Simulation summary

tetragonal MnFeCo$_{2}$ (space group P4/mmm, no. 123) was studied in r2SCAN, where its V$_{zz}$(Co) equals -0.60 ×10²¹ V/m², its (V$_{xx}$ − V$_{yy}$)/V$_{zz}$ at the Co site equals 0.44, its magnitude of C$_{Q}$(Co) equals 6.11 MHz and its highest nuclear quadrupole resonance frequency of cobalt equals 1.28 MHz.

Within r2SCAN+rVV10, triclinic C$_{11}$H$_{8}$O$_{4}$ (space group P-1, no. 2) is found to have an average electron effective mass of 4.00 m_e.

Within HSE06 + spin-orbit coupling, the AlSb$_{0.6875}$P$_{0.3125}$/InP heterojunction (substrate: InP(001)) is found to have a CBO (InP relative to AlSb0.6875P0.3125) of -0.562 eV, a VBO (AlSb0.6875P0.3125 relative to InP) of 0.597 eV, a calculated E$_{g}$(AlSb0.6875P0.3125) of 1.349 eV and a calculated E$_{g}$(InP) of 1.384 eV.

monoclinic CsBiN (space group C2/m, no. 12) was studied in r2SCAN+rVV10, where its small-sphere absorption in water over the 400–700 nm range equals 17 μm²/μm³ and its small-sphere absorption in water over the 700–1350 nm range equals 11 μm²/μm³.